Calculated properties

La2AgAuSn2 [P3m1] / DFT-r2SCAN / plasmonic quality −ε1/ε2 at 633 nm 0.18 / sunlight absorbed by an opaque piece 46 % / daylight through a 10 nm film 25 % / width of hyperbolic range 0.00 eV / mean interband ε2 from 800 to 2500 nm 19
Sn₃Te₂Se [P-3m1] / r2SCAN+rVV10 / plasmonic quality −ε1/ε2 at 633 nm 0.18 / sunlight absorbed by an opaque piece 33 % / daylight through a 10 nm film 9 % / width of hyperbolic range 0.00 eV / mean interband ε2 from 800 to 2500 nm 37